Within DFT-r2SCAN, E-type Gd2Si2O7 (Pnma, no. 62) is found to have a Néel temperature T_N of 0.89 K, a T_MF of 2.3 K, a paramagnetic Curie temperature θ_p of -1.7 K, a magnon bandwidth of 0.16 meV, a spin-wave velocity v_sw (maximum) of 0.050 km s⁻¹ and a lowest spin-wave speed c_min of 0.02 km s⁻¹.
Within r2SCAN+U+rVV10, CsMnCl3 (R-3m, no. 166) is found to have a Néel temperature T_N of 57 K, a T_MF of 108 K, a paramagnetic Curie temperature θ_p of -115 K, a magnon bandwidth of 12 meV, a spin-wave velocity v_sw (maximum) of 4.7 km s⁻¹ and a lowest spin-wave speed c_min of 3.1 km s⁻¹. As measured, it has a Néel temperature of 69 K (I, EPR and antiferromagnetic resonance) and a Curie-Weiss temperature of -145 K (trigonal).
Within DFT-r2SCAN, La2AgIrO6 (R-3, no. 148) is found to have a Néel temperature T_N of 16 K, a T_MF of 27 K, a paramagnetic Curie temperature θ_p of -37 K, a magnon bandwidth of 11 meV, a spin-wave velocity v_sw (maximum) of 6.7 km s⁻¹ and a lowest spin-wave speed c_min of 2.6 km s⁻¹.
Within r2SCAN+U+rVV10, Tl3In3CrBr8 (C2/m, no. 12) is found to have a Néel temperature T_N of 0.96 K, a T_MF of 2.0 K, a paramagnetic Curie temperature θ_p of -0.85 K and a magnon bandwidth of 0.34 meV.
Within DFT-r2SCAN, TiNbMnRh (P4mm, no. 99) is found to have a Néel temperature T_N of 1200 K, a T_MF of 1580 K, a paramagnetic Curie temperature θ_p of 1420 K, a magnon bandwidth of 470 meV, a spin-wave velocity v_sw (maximum) of 39 km s⁻¹ and a lowest spin-wave speed c_min of 22 km s⁻¹.
Within DFT-r2SCAN, Ba4ZnIr3O12 (R-3m, no. 166) is found to have a Néel temperature T_N of 50 K, a T_MF of 159 K, a magnon bandwidth of 31 meV, a spin-wave velocity v_sw (maximum) of 22 km s⁻¹ and a lowest spin-wave speed c_min of 10 km s⁻¹.
Within r2SCAN+rVV10, GdBiO2Br2 (P4mm, no. 99) is found to have a Néel temperature T_N of 1.8 K, a T_MF of 4.7 K, a paramagnetic Curie temperature θ_p of -6.1 K, a magnon bandwidth of 0.35 meV and a spin-wave velocity v_sw (maximum) of 0.15 km s⁻¹.
Within DFT-r2SCAN, PdGaCrO6 (P42nm, no. 102) is found to have a Néel temperature T_N of 21 K, a T_MF of 29 K, a paramagnetic Curie temperature θ_p of -0.38 K, a magnon bandwidth of 26 meV, a spin-wave velocity v_sw (maximum) of 4.4 km s⁻¹ and a lowest spin-wave speed c_min of 3.4 km s⁻¹.
Within r2SCAN+U, SrMnF4 (Cmc21) is found to have a Néel temperature T_N of 23 K, a T_MF of 61 K, a paramagnetic Curie temperature θ_p of -62 K, a magnon bandwidth of 6.3 meV and a spin-wave velocity v_sw (maximum) of 3.4 km s⁻¹.
CoNbTe2 (Cmce) was studied in DFT-r2SCAN, where its Néel temperature T_N equals 111 K, its T_MF equals 344 K, its paramagnetic Curie temperature θ_p equals 209 K, its magnon bandwidth equals 284 meV and its spin-wave velocity v_sw (maximum) equals 23 km s⁻¹.
Ca2VO3 (Immm, no. 71) was studied in DFT-r2SCAN, where its Néel temperature T_N equals 154 K, its T_MF equals 372 K, its paramagnetic Curie temperature θ_p equals -390 K, its magnon bandwidth equals 69 meV, its spin-wave velocity v_sw (maximum) equals 28 km s⁻¹ and its lowest spin-wave speed c_min equals 1.4 km s⁻¹.
Within r2SCAN+U, La2MgWO6 (P-1, no. 2) is found to have a Néel temperature T_N of 20 K, a T_MF of 28 K, a paramagnetic Curie temperature θ_p of -23 K, a magnon bandwidth of 8.4 meV, a spin-wave velocity v_sw (maximum) of 4.2 km s⁻¹ and a lowest spin-wave speed c_min of 1.8 km s⁻¹.
Fe2NbIn (P4/mmm, no. 123) was studied in DFT-r2SCAN, where its Néel temperature T_N equals 861 K, its T_MF equals 1110 K, its magnon bandwidth equals 571 meV and its spin-wave velocity v_sw (maximum) equals 82 km s⁻¹.
Within DFT-r2SCAN, Zn2MnWN4 (I-42m, no. 121) is found to have a Néel temperature T_N of 27 K, a T_MF of 101 K and a paramagnetic Curie temperature θ_p of -273 K.
Sr2LaCu3O6 (P4/mmm, no. 123) was studied in DFT-r2SCAN, where its Néel temperature T_N equals 202 K, its T_MF equals 360 K, its paramagnetic Curie temperature θ_p equals -319 K, its magnon bandwidth equals 433 meV, its spin-wave velocity v_sw (maximum) equals 130 km s⁻¹ and its lowest spin-wave speed c_min equals 12 km s⁻¹.
Within DFT-r2SCAN, HfZrCoCu (Amm2, no. 38) is found to have a Néel temperature T_N of 183 K, a T_MF of 304 K and a paramagnetic Curie temperature θ_p of 142 K.
Within r2SCAN+U, HgNi2F6 (P-31m, no. 162) is found to have a Néel temperature T_N of 1.8 K, a T_MF of 2.8 K, a paramagnetic Curie temperature θ_p of -7.1 K, a magnon bandwidth of 0.94 meV, a spin-wave velocity v_sw (maximum) of 0.36 km s⁻¹ and a lowest spin-wave speed c_min of 0.19 km s⁻¹.
CrZrSbO6 (P42nm) was studied in r2SCAN+U, where its Néel temperature T_N equals 1.7 K, its T_MF equals 4.1 K, its paramagnetic Curie temperature θ_p equals -11 K, its magnon bandwidth equals 1.1 meV and its spin-wave velocity v_sw (maximum) equals 0.51 km s⁻¹.
Within DFT-r2SCAN, ScZr2Co2 (P4/mbm, no. 127) is found to have a Néel temperature T_N of 462 K, a T_MF of 553 K, a paramagnetic Curie temperature θ_p of -121 K, a magnon bandwidth of 477 meV and a lowest spin-wave speed c_min of 110 km s⁻¹.
Within r2SCAN+U, Mg2CrNb2O8 (C2/c, no. 15) is found to have a Néel temperature T_N of 13 K, a T_MF of 75 K, a paramagnetic Curie temperature θ_p of -83 K, a magnon bandwidth of 9.2 meV and a spin-wave velocity v_sw (maximum) of 2.9 km s⁻¹.
Within r2SCAN+U, TlMnF6 (P-1) is found to have a Néel temperature T_N of 4.9 K, a T_MF of 7.4 K, a paramagnetic Curie temperature θ_p of -6.5 K, a magnon bandwidth of 1.3 meV, a spin-wave velocity v_sw (maximum) of 0.54 km s⁻¹ and a lowest spin-wave speed c_min of 0.15 km s⁻¹.
Within DFT-r2SCAN, Sr2Fe2O5 (Fmmm) is found to have a Néel temperature T_N of 557 K, a T_MF of 851 K, a paramagnetic Curie temperature θ_p of -770 K, a magnon bandwidth of 113 meV and a lowest spin-wave speed c_min of 23 km s⁻¹. As measured, Sr2Fe2O5 (Ima2) has a Néel temperature of 700 K.
Within r2SCAN+U, Rb3CaMn2F9 (P-3m1, no. 164) is found to have a Néel temperature T_N of 21 K, a T_MF of 49 K, a paramagnetic Curie temperature θ_p of -51 K, a magnon bandwidth of 5.1 meV, a spin-wave velocity v_sw (maximum) of 1.9 km s⁻¹ and a lowest spin-wave speed c_min of 0.47 km s⁻¹.
Within DFT-r2SCAN, ordered ScIn0.5Al0.5 (P4/mmm, no. 123) is found to have a Néel temperature T_N of 149 K, a T_MF of 226 K, a paramagnetic Curie temperature θ_p of 162 K and a magnon bandwidth of 556 meV.